DFT results

compound, theory, remark, result
rhombohedral RbHoO₂(0001) with a β-SiB₃(010) overlayer, r²SCAN+rVV10, -, interface separation energy 0.429 J m⁻²; shortest interatomic distance across the interface 3.59 angstrom; interface dipole barrier 3.29 eV
corundum-type Cr₂O₃(0001) with a rhombohedral Fe₂O₃(0001) overlayer, r²SCAN+rVV10, -, interface separation energy 3.59 J m⁻²; shortest interatomic distance across the interface 2.04 angstrom; interface dipole barrier -0.908 eV
Nowotny–Juza LiZnN(110) with a body-centered cubic Ag₃PO₄(110) overlayer, r²SCAN+rVV10, -, interface separation energy 1.97 J m⁻²; shortest interatomic distance across the interface 1.88 angstrom; interface dipole barrier 0.83 eV
NaCl-type KH(100) with a face-centered cubic Rh(100) overlayer, r²SCAN+rVV10, this method failed a lab check: work of separation, interface separation energy 1.43 J m⁻²
Amm2 BaTiO3(100) on Cmcm Sr3Sn2O7(100), r²SCAN+rVV10, -, interface separation energy 2.94 J m⁻²; shortest interatomic distance across the interface 1.91 angstrom; interface dipole barrier 2.41 eV
cubic MgSe(100) with an orthorhombic perovskite BaTiO₃(100) overlayer, r²SCAN+rVV10, -, interface separation energy 1.01 J m⁻²; shortest interatomic distance across the interface 2.64 angstrom
grossite CaAl₄O₇(110) with a tetragonal MoO₂(101) overlayer, r²SCAN+rVV10, this method failed a lab check: work of separation, interface separation energy 2.16 J m⁻²
"Fd-3m Si(100) on P63mc ZnO(10-10), fit 4", r²SCAN+rVV10, -, interface separation energy 1.81 J m⁻²; shortest interatomic distance across the interface 1.72 angstrom; interface dipole barrier 0.629 eV
cubic CdS(110) with an orthorhombic CdP₂(100) overlayer, r²SCAN+rVV10, -, interface separation energy 0.44 J m⁻²; shortest interatomic distance across the interface 2.55 angstrom; interface dipole barrier -0.60 eV
orthorhombic BiTi₈O₇(010) with a body-centered cubic Ta(111) overlayer, r²SCAN+rVV10, -, interface separation energy 2.71 J m⁻²; shortest interatomic distance across the interface 2.15 angstrom; junction contact potential 0.627 eV
orthorhombic Sb₂Se₃(100) with a trigonal Mg₃Sb₂(0001) overlayer, r²SCAN+rVV10, -, interface separation energy 0.52 J m⁻²; shortest interatomic distance across the interface 2.56 angstrom; interface dipole barrier -0.62 eV
cubic Sc₂O₃(100) with a cubic LiCl(100) overlayer, r²SCAN+rVV10, -, interface separation energy 0.749 J m⁻²; shortest interatomic distance across the interface 1.78 angstrom; interface dipole barrier -0.587 eV